H$_8$Rh$_3$ in Pm$\bar{3}$m by r2SCAN → unit cell volume 74.03 Å³, number of atoms in the cell 11, volume per atom 6.730 Å³
Si$_3$Sn in P$\bar{4}$m2 by TPSS → unit cell volume (4 atoms) 94.75 Å³
Ag$_6$AlLi in P4/mmm by SevenNet-l3i5 (machine-learned potential) → unit cell volume (Z = 1) 137.5 Å³
AgFGeSe in P4/nmm by PBEsol → unit cell volume 135.8 Å³, number of atoms in the cell 8
CoO$_6$Sb$_2$ in P4$_2$/mnm by optB88-vdW → unit cell volume (18 atoms) 209.5 Å³
GaSe$_3$Y$_4$ in Pm$\bar{3}$m by r2SCAN+rVV10 → unit cell volume 192.6 Å³, number of atoms in the cell 8
AuBiCsRb in Ama2 by r2SCAN → unit cell volume (16 atoms) 678.2 Å³
Zr4Re3 in P6/mmm by r2SCAN → unit cell volume 134.0 Å³, number of formula units Z 1
MgPbSe$_6$Sn$_4$ in P2/m by optB88-vdW → unit cell volume 335.2 Å³, number of atoms in the cell 12, volume per atom 27.94 Å³
As$_2$K$_2$Ti in Ibam by PET-OMAD-S (machine-learned potential) → unit cell volume (Z = 4) 613.7 Å³
Cl$_6$K$_2$NaU in P2$_1$/c by r2SCAN+U → unit cell volume (Z = 2) 594.2 Å³
Cu6Zn3Sn3Se4S8 in Cm by r2SCAN → unit cell volume (48 atoms) 1001 Å³
NaY2InTe4 in C2/m by HSEsol → unit cell volume 509.6 Å³, number of formula units Z 2
AlMgSb in Cmcm by r2SCAN+rVV10 → unit cell volume 331.7 Å³, number of atoms in the cell 12
Ca$_3$PbS$_4$ in R$\bar{3}$m by optB86b-vdW → unit cell volume (hexagonal axes) 567.4 Å³, number of formula units Z 3, volume per atom 23.64 Å³
KO$_{24}$Si$_8$V$_6$ in C2/m by r2SCAN → unit cell volume 925.1 Å³, number of formula units Z 2
gamma-P3N5 in Imm2 by PBE → unit cell volume 155.2 Å³, number of formula units Z 2
Zr2Rh4Ir2B in I4/mmm by r2SCAN → unit cell volume (18 atoms) 259.4 Å³, volume per atom 14.41 Å³
Ca3Ni2Ga3 in C2/m by r2SCAN → unit cell volume 335.3 Å³, number of atoms in the cell 16, volume per atom 20.96 Å³
SiO2 in Immm by PBE → unit cell volume 821.2 Å³, number of atoms in the cell 36, volume per atom 22.81 Å³
Ca$_8$Ir in Fm$\bar{3}$m by PET-OMat-S (machine-learned potential) → unit cell volume 1396 Å³, number of atoms in the cell 36
AuCs$_2$O$_4$ in I4/mmm by SevenNet-l3i5 (machine-learned potential) → unit cell volume 274.8 Å³, number of atoms in the cell 14
Ag$_4$F$_{12}$La in Im$\bar{3}$ by r2SCAN → unit cell volume (34 atoms) 583.8 Å³
GaAl2BSb4 in P3m1 by PET-MAD-S 1.6 (machine-learned potential) → unit cell volume 211.4 Å³, number of atoms in the cell 8
YNbO4 in Cmmm by PBEsol → unit cell volume (Z = 2) 156.9 Å³
CrHNaO$_5$Zn in P2$_1$2$_1$2$_1$ by r2SCAN+rVV10 → unit cell volume (Z = 4) 400.7 Å³
CaINSr in P6$_3$mc by r2SCAN → unit cell volume (8 atoms) 199.5 Å³, volume per atom 24.93 Å³
PbSe$_3$Te in P2$_1$/c by r2SCANh → unit cell volume (20 atoms) 633.6 Å³
Fe$_3$Pt$_2$ in I4/mmm by PBEsol → unit cell volume 130.9 Å³, number of formula units Z 2
PTi in R3m by AM05 → unit cell volume (hexagonal axes) 179.7 Å³, number of formula units Z 6
Cl$_3$InO$_6$ in R32 by r2SCAN → unit cell volume (hexagonal axes, 30 atoms) 601.2 Å³, volume per atom 20.04 Å³
In$_3$Ir$_2$NiY$_3$ in P$\bar{6}$2m by r2SCAN → unit cell volume (Z = 1) 185.8 Å³